Calculated properties

Q: What does r2SCAN give for Mg3Hf2 in R-3m?
A: The calculated band gap is 0.00 eV.

Task: estimate the r2SCAN+rVV10 result for cesium hexachlorohafnate (Cs2HfCl6) in Fm-3m.
Answer: energy above the convex hull 0.0 meV atom⁻¹, atomization energy per atom 4.20 eV/atom, calculated density 4.01 g/cm³ and formation enthalpy with spin-orbit coupling -2.413 eV/atom
Experimentally, it has a density of 3.9 g/cm³ (single crystal).